Calculated properties

monoclinic C4H6ClN3O4 (space group P21/c) by r2SCAN+rVV10 => electron density-of-states effective mass 6.5 m_0, effective density of states in the conduction band at 300 K 4.1e+20 cm^-3, spacing of the two lowest CBs 0.00 eV, hole effective mass 7.5 m_0, valence band DOS mass 8.8 m_0, valence-band effective DOS at 300 K 6.5e+20 cm^-3
trigonal MgPd2CuGa2 (space group P-3m1) by r2SCAN meta-GGA => electric field gradient V_zz at Mg -0.11 ×10²¹ V/m², η_Q(Mg) 0.00, unsigned quadrupole coupling constant (QCC) of Mg 0.506 MHz, highest zero-field quadrupole resonance frequency of the Mg nuclei 0.152 MHz, electric field gradient V_zz at Pd 1.32 ×10²¹ V/m², η_Q(Pd) 0.00
(10-10) hexagonal Nd3BeAlS7 surface (space group P63), alternate slab termination by r2SCAN meta-GGA => E_surf 0.77 J m⁻²
rhombohedral BaSi(BO3)2 (space group R-3), 600 K by r2SCAN meta-GGA => lattice thermal conductivity along the a axis within a single 100 nm grain 4.8 W m⁻¹ K⁻¹, single-grain lattice thermal conductivity κ_l (b axis, 100 nm grain) 4.8 W m⁻¹ K⁻¹, c-axis lattice thermal conductivity of a single 100 nm grain 1.1 W m⁻¹ K⁻¹